Task: estimate the r²SCAN result for Sc₂PtAlS (P4/nmm, tetragonal).
Answer: absorptive part of the interband relative permittivity at 3 eV 9.2 and absorptive part of the interband relative permittivity at 5 eV 7.5